Ti6Fe4ZnIn (space group I4/mmm, no. 139) was studied in DFT (PBEsol), where its formation energy equals -0.35 eV/atom.
Lu4PdGa12 (space group Im-3m, no. 229) was studied in r2SCAN meta-GGA, where its formation energy equals -0.58 eV/atom.